Computed values

| compound | symmetry | functional | 450 nm reflectance [%] | 550 nm reflectance [%] | 633 nm reflectance [%] | 650 nm reflectance [%] |
|---|---|---|---|---|---|---|
| Rh-Pt-Zn compound Rh2PtZn | I-4m2 | r²SCAN | 69 | 64 | 66 | 66 |
| Y4Ni3Ir | Pmm2 | r²SCAN | 56 | 57 | 60 | 60 |
| Mg3IrSn3 | P63/mmc | r²SCAN | 60 | 64 | 69 | 69 |
| Mn-Cu-Al compound Mn2CuAl | P4mm | r²SCAN | 50 | 50 | 50 | 50 |
| Y2IrPdSi4 (yttrium iridium palladium silicide) | Amm2 | r²SCAN | 44 | 52 | 49 | 49 |
| Ca-Ir-Al compound CaIrAl5 | P4/mmm | r²SCAN | 50 | 64 | 60 | 59 |
| LiSrGe2 (lithium strontium germanide) | Pnma | r²SCAN | 37 | 33 | 36 | 36 |
| Ca5Ag4 | C2/m | r²SCAN | 65 | 70 | 70 | 70 |